First-principles data

Crystal; Symmetry; Method; Result
Fr2LiAsO4; Cmc21; r2SCAN shifted to the HSE06 gap; "real part of the refractive index for E ∥ a at 589 nm 1.74; refractive index along the b axis at 589 nm 1.73; c-axis refractive index at 589 nm 1.73"
SrTeO3; C2; r2SCAN shifted to the HSE06 gap; "index of refraction at 589 nm for light polarized 9° from the c-axis 1.84; RI at 589 nm (almost normal to the bc plane) 1.90; refractive index along the b axis at 589 nm 1.94"